First-principles data

With r2SCAN+rVV10, we obtain for trigonal HfZr2Se6 (P-3m1) a hydrostatic bulk modulus of 28.9 GPa.
With DFT-r2SCAN, we obtain for monoclinic Na2CeNpN4 (P2/m) an electron mass (along b) of 2.0 m_e, an electron mass (at 7° from c) of 3.3 m_e and an electron mass (at 7° from the normal to the bc plane) of 19 m_e.
With DFT-r2SCAN, we obtain for triclinic LaRuSiO5 (P-1) a largest atomic moment of 0.45 μB, a magnetisation of 0.00 T and a lead of parallel spins over the best other order of -64 meV per magnetic atom.
With DFT-PBEsol, we obtain for cubic FePd7 (Fm-3m) a volume of 14 Å³/atom.
Calculations on V3ZrS8 (R-3m) (on the lattice of Hf3ZrS8) with DFT (LDA) yield a density of states within about 0.4 eV of the Fermi level of 0.803 states/eV per atom, a spin polarisation near the Fermi level of 83.76 % and a largest spin moment on one atom of 1.152 μB.
Calculations on tetragonal La2MnNi4Ge3 (P-4m2) with DFT-r2SCAN yield a plasma frequency of 2.70 eV, a rms Fermi velocity of 3.08 ×10⁵ m/s, a resistivity times mean free path of 22.1 ×10⁻¹⁶ Ω m², a lowest plasma frequency of 1.73 eV, a highest plasma frequency of 3.08 eV and a resistivity times mean free path along best axis of 16.8 ×10⁻¹⁶ Ω m².
With DFT-r2SCAN, we obtain for monoclinic Ca8Mg2Pd (C2/m) a reflectance (450 nm) of 48 %, a reflectance (550 nm) of 70 %, a reflectance (633 nm) of 73 % and a reflectance (650 nm) of 73 %.
With r2SCAN+rVV10, we obtain for a film of zinc-blende BeTe(110) on tetragonal CuInSe2(110) a valence offset (film less substrate) of -0.22 eV.
With DFT-r2SCAN, we obtain for monoclinic AgSb2O6 (C2/m) a mean electron effective mass of 1.50 m_e.
Calculations on tetragonal PbSi3 (P-4m2) with DFT-r2SCAN yield a volume of 24 Å³/atom.
Calculations on tetragonal ScFe2B2C (I4/mmm) with DFT-r2SCAN yield a field gradient Vzz (Sc) of 2.66 ×10²¹ V/m², a field gradient's asymmetry (Sc) of 0.00, a quadrupole coupling size (Sc) of 14.2 MHz, a highest NQR line (Sc) of 3.04 MHz, a field gradient Vzz (Fe) of 1.65 ×10²¹ V/m² and a field gradient's asymmetry (Fe) of 0.00.
With DFT-r2SCAN, we obtain for monoclinic SrPt3Ge2 (C2/m) a states at Fermi level with spin-orbit coupling of 0.43 per eV per atom.
Calculations on monoclinic Cs3Sm2AcTe6 (C2/m) with r2SCAN+rVV10 (remark: 4f levels left out) yield an energy above hull of 6 meV/atom, a density of 5.58 g/cm³ and a formation energy with spin-orbit coupling of -1.691 eV/atom.
With DFT-r2SCAN, we obtain for cubic Cu3TiSe4 (P-43m) a field gradient's asymmetry (Se) of 0.00.
Calculations on a Ti interstitial in monoclinic BaTi5O11 (barium pentatitanate) (P21/c) with DFT-HSE06 yield an emission width at 300 K (hole capture at charge +3) of 0.74 eV.
With DFT-r2SCAN, we obtain for monoclinic Mn4Se3S2 (C2/m) a plasma frequency of 2.50 eV, a rms Fermi velocity of 3.89 ×10⁵ m/s, a resistivity times mean free path of 32.7 ×10⁻¹⁶ Ω m², a lowest plasma frequency of 1.77 eV, a highest plasma frequency of 2.83 eV and a resistivity times mean free path along best axis of 25.0 ×10⁻¹⁶ Ω m².